First-principles data

At the r²SCAN level, ZnK2O2 (Ibam) shows a square root of the a-axis mean-square displacement of K at 298 K of 0.144 Å, a √⟨u_b²⟩ of K at 298 K of 0.129 Å, a √⟨u_c²⟩ of K at 298 K of 0.181 Å, a square root of the a-axis mean-square displacement of Zn at 298 K of 0.119 Å, a √⟨u_b²⟩ of Zn at 298 K of 0.125 Å and a √⟨u_c²⟩ of Zn at 298 K of 0.105 Å.